Calculated properties

SrRu2GeN (Cmcm)
functional: DFT-r2SCAN
energy above the convex hull: 0.0 meV atom⁻¹
cohesion energy: 5.11 eV/atom
Fermi-level density of states: 0.53 per eV per atom
band value of the electronic specific heat coefficient: 6.30 mJ/(mol K²)
D_calc: 7.70 g cm⁻³